Computed values

- ZnGe4O9 (space group C2): DFT (r2SCAN) mean distance d_avg of the 7 nearest atoms from the Zn site 2.336 Å